* ZnCu₇ (Fm-3m): GFN1-xTB (tight binding) lowest optical phonon at the zone centre (negative if imaginary) 38.69 cm⁻¹
* BaIr₂Pd (R3m): MACE-MPA-0 (machine-learned potential) lowest optical phonon at the zone centre (negative if imaginary) 46.46 cm⁻¹
* Ba₅Bi₂OSe (P4/mmm): MACE-MPA-0 (machine-learned potential) lowest optical phonon at the zone centre (negative if imaginary) -43.03 cm⁻¹
* TiMoSiC3 (P3m1): PET-OMat-S (machine-learned potential) lowest optical phonon at the zone centre (negative if imaginary) 56.26 cm⁻¹
* Al₃PO₇ (R3m): PBEsol lowest optical phonon at the zone centre (negative if imaginary) 69.85 cm⁻¹, mean electronic relative permittivity 2.962, mean lattice thermal conductivity at 300 K 12.65 W/(m K), lattice thermal conductivity across the c axis at 300 K 12.95 W/(m K), lattice thermal conductivity along the c axis at 300 K 12.08 W/(m K), mean lattice thermal conductivity at 300 K with a single isotope of each element 12.66 W/(m K)
* LiBaOH (P4/nmm): PBEsol lowest optical phonon at the zone centre (negative if imaginary) 80.91 cm⁻¹, mean electronic relative permittivity 4.427, long-wavelength refractive index (mean over directions) 2.104, birefringence (extraordinary less ordinary index) 0.030
* InVO₂ (R-3m): PBEsol lowest optical phonon at the zone centre (negative if imaginary) 51.91 cm⁻¹
* LT-TiPtGe, biaxial ε∥ = +1.6%, (001) plane: PET-OMat-S (machine-learned potential) lowest optical phonon at the zone centre (negative if imaginary) 183.7 cm⁻¹
* LaNiAl (P4/nmm): PBEsol lowest optical phonon at the zone centre (negative if imaginary) 93.90 cm⁻¹, resistivity from phonons at 300 K (in the basal plane) 56.07 μΩ cm, resistivity from phonons at 300 K (along c) 40.95 μΩ cm, electron-phonon coupling constant λ 0.668, electrons' mean free path at 300 K 3.010 nm
* Ca2AlSbO6 (C2/m): SevenNet-0+D3(BJ) (machine-learned potential) lowest optical phonon at the zone centre (negative if imaginary) 66.99 cm⁻¹
* Hf₂Zr₂Al₃ (P6/mmm): MACE-MPA-0 (machine-learned potential) lowest optical phonon at the zone centre (negative if imaginary) 56.73 cm⁻¹
* SrPdP (I41md): HSE06 lowest optical phonon at the zone centre (negative if imaginary) 92.98 cm⁻¹
* Co₂AuSn (P4/mmm), biaxial ε∥ = +2%, (100) plane: r2SCAN (remark: doubtful) lowest optical phonon at the zone centre (negative if imaginary) 70.37 cm⁻¹
* tetragonal SrHfO₃ (I4/mcm), biaxial ε∥ = -0.75%, (110) plane: r2SCAN lowest optical phonon at the zone centre (negative if imaginary) -86.61 cm⁻¹, mean electronic relative permittivity 4.087, long-wavelength refractive index (mean over directions) 2.022
* stannite Cu₂ZnSiTe₄ (I-42m), uniaxially strained by +0.75% along [110]: PET-OMAD-S (machine-learned potential) lowest optical phonon at the zone centre (negative if imaginary) 51.36 cm⁻¹
* Mg₄AuTl (I422): r2SCAN lowest optical phonon at the zone centre (negative if imaginary) 50.52 cm⁻¹
* Zr₂SSe₂Te (P3m1), with the lattice vectors of Ge₂SSe₂Te: rVV10 lowest optical phonon at the zone centre (negative if imaginary) 22.52 cm⁻¹
* Ru2HfGe2 (I4/mmm): PBEsol lowest optical phonon at the zone centre (negative if imaginary) 65.80 cm⁻¹
* Ca4Zn2SbAsBi2 (Cm): PBEsol lowest optical phonon at the zone centre (negative if imaginary) 44.81 cm⁻¹
* La₆N₄SeS (C2/m): r2SCAN lowest optical phonon at the zone centre (negative if imaginary) 76.11 cm⁻¹
* Hf₂SnS₄Se₂ (P-3m1), [0001]–[1-100] shear strain: +5.4%: MACE-MPA-0+D3(BJ) (machine-learned potential) lowest optical phonon at the zone centre (negative if imaginary) 10.22 cm⁻¹
* SnSi₃ (Imm2), uniaxially strained by -0.8% along [001]: GFN1-xTB (tight binding) lowest optical phonon at the zone centre (negative if imaginary) 35.32 cm⁻¹
* TiZr4 (R-3m): HSE06 lowest optical phonon at the zone centre (negative if imaginary) -113.9 cm⁻¹
* LaIr3Cu2 (P6/mmm): PBEsol lowest optical phonon at the zone centre (negative if imaginary) 58.50 cm⁻¹, resistivity from phonons at 300 K (in the basal plane) 43.60 μΩ cm, resistivity from phonons at 300 K (along c) 36.01 μΩ cm, electron-phonon coupling constant λ 0.404, electrons' mean free path at 300 K 4.060 nm
* CuInAl₃GaS₈ (R3m): PBEsol lowest optical phonon at the zone centre (negative if imaginary) 93.83 cm⁻¹
* GaAlSb₂ (Pmn2₁): LDA lowest optical phonon at the zone centre (negative if imaginary) 40.66 cm⁻¹
* PdPt₂Sb₂ (R-3m): AM05 lowest optical phonon at the zone centre (negative if imaginary) 73.30 cm⁻¹
* TiAgPtAl (I-4m2): SevenNet-0 (machine-learned potential) lowest optical phonon at the zone centre (negative if imaginary) 45.38 cm⁻¹
* CdGa₂O₄ (Fd-3m), with the lattice vectors of CdIn₂O₄: PBEsol lowest optical phonon at the zone centre (negative if imaginary) 83.94 cm⁻¹, birefringence (extraordinary less ordinary index) 0.000
* TiCo₂Al₂ (I4/mmm): PBEsol lowest optical phonon at the zone centre (negative if imaginary) 162.5 cm⁻¹
* Ag₂CaPbBr₆ (R3), with the lattice vectors of Na₂CaPbBr₆: HSE06 lowest optical phonon at the zone centre (negative if imaginary) 16.51 cm⁻¹
* Cs2AgAuCl6 (I4/mmm), +2.4% uniaxial strain along [001]: PBEsol lowest optical phonon at the zone centre (negative if imaginary) 33.67 cm⁻¹